## Co1 Mn3 Mo2 N6 in R3m, neutral nitrogen vacancy
r²SCAN results
net magnetic moment of the vacancy supercell relative to the pristine supercell: 0.96 Bohr magnetons

## N3 P1 Ti1 in Amm2
r2SCAN shifted to the HSE06 gap results
na(589 nm): 2.90
RI at 589 nm (along b): 2.81
refractive index along the c axis at 589 nm: 2.35

## La1 Pt2 Si1 Sn1 in P4/nmm, 119Sn Mössbauer spectrum
r²SCAN results
Sn isomer shift relative to CaSnO3 or SnO2: 1.77 mm/s
tin quadrupole splitting Δ: 1.02 mm/s
electric field gradient Vzz at Sn: -12.3 ×10²¹ V/m²
EFG asymmetry parameter η at the Sn site: 0.00

## Cs2HfCl4Br2 in I4/mmm
r²SCAN results
highest Γ-point phonon frequency of the simulation cell: 307.8 cm^-1